formula	space group	case	theory	remark	E_form (EF at midgap) [eV]
S₂SeZn₃	Cc, no. 9	F_Se, under the most favorable growth conditions for the defect	r2SCAN with HSE06 band edges	-	1.12
K2ThSeS2	C2/m	K vacancy, site 2a at 0 0 0, in the growth that favours it most	r2SCAN+rVV10 with HSE06 band edges	further charges may be stable	0.52
AlIn₇P₈	F4̄3m, no. 216	Mg_Al, under the most favorable growth conditions for the defect	r2SCAN+rVV10 with HSE06 band edges	-	0.16
Br₁₁CsNb₄	Pmma, no. 51	V_Cs, under the most favorable growth conditions for the defect	r2SCAN+rVV10 with HSE06 band edges	further charges may be stable	0.62